Formula; Space group; Theory; AFQMC cohesive energy [eV/atom]; Relative correlation contribution to the cohesive energy [%]
LiNaS; Pnma; AFQMC on cohesion (with the RPA's size correction); 3.35; 32